First-principles data

Calculations on VSi2/Si(001), with interfacial W with DFT-r2SCAN yield an interfacial energy of 1.50 J/m2.
Calculations on Zr3Au/AlGaAs2(001) with DFT-r2SCAN yield an interfacial energy of -0.06 J/m2.
With DFT-r2SCAN, we obtain for Rh/AlN(000-1) an interfacial energy of 2.43 J/m2.
Calculations on RhGe/InAlAs2(001) with DFT-r2SCAN yield an interfacial energy of 0.95 J/m2.
Calculations on TiNi/CdZnTe2(001) with DFT-r2SCAN yield an interfacial energy of 1.08 J/m2.
Calculations on Ru2Si/In2AsP(110) with DFT-r2SCAN yield an interfacial energy of 0.95 J/m2.
With DFT-r2SCAN, we obtain for NbB2/In2AsP(110) an interfacial energy of 1.37 J/m2.
Calculations on AuCu3/α-Ga2O3(11-20) with DFT-r2SCAN yield an interfacial energy of 2.02 J/m2.